Computed values

## Cl₇SSb (P1̄, No. 2)
r2SCAN+D4 results
average volume per atom: 28 A^3/atom

## anatase titanium(IV) oxide, biaxial ε_∥ = -1%, (001) plane
r2SCAN results
conduction-band effective mass: 0.63 m_e
measured: unstrained TiO2 (anatase, I41/amd): electron mass 1 m_e (approximate)

## Ti2NbO3 (P4/mmm)
r2SCAN results
crystal density: 5.65 g/cm³
atomisation energy per atom: 6.59 eV atom⁻¹
density of states at the Fermi level: 0.57 per eV per atom

## TlCr2F5 (Immm)
r2SCAN+U results
ΔE_f: -2.5 eV atom⁻¹